First-principles data

- intermetallic RhPdIn2 (#225): LDA cell volume (Z = 4) 262.5 Å³, volume per atom 16.41 Å³